Calculated properties

DFT (r2SCAN) predicts that Sc3Cu4Si4 in Immm, orthorhombic has a modulus of rigidity of 90 GPa and an E of 218 GPa. r2SCAN+U predicts that LuNiO2 in P6_3/mcm, hexagonal has a modulus of rigidity of 46 GPa and an E of 125 GPa. r2SCAN+rVV10 predicts that Ba4BiSbO in I4mm, tetragonal has a modulus of rigidity of 21 GPa and an E of 52 GPa. DFT (r2SCAN) predicts that Ti4TaMo in C2/m, monoclinic has a modulus of rigidity of 53.5 GPa, an E of 142 GPa, a Poisson's ratio σ of 0.33, a density of 7.69 g/cm^3 and a modulus of hydrostatic compression of 140 GPa. DFT (r2SCAN) predicts that MnFeCo2 in P4/mmm, tetragonal has a modulus of rigidity of 125 GPa, an E of 311 GPa, a Poisson's ratio σ of 0.25, a density of 8.27 g/cm^3, a modulus of hydrostatic compression of 205 GPa and a universal anisotropy index (5G_V/G_R + K_V/K_R − 6) of 0.29. DFT (r2SCAN) gives ScAuIn in F-43m, cubic a modulus of rigidity of 21 GPa and an E of 59 GPa. DFT (r2SCAN) gives Ca2MgAu4Ga3 in P-4m2, tetragonal a modulus of rigidity of 18.7 GPa, an E of 52.0 GPa, a Poisson's ratio σ of 0.39, a density of 8.83 g/cm^3, a modulus of hydrostatic compression of 75.8 GPa and a universal anisotropy index (5G_V/G_R + K_V/K_R − 6) of 0.35. DFT (r2SCAN) gives La3YTi4O14 in R-3m, rhombohedral a modulus of rigidity of 98 GPa and an E of 251 GPa.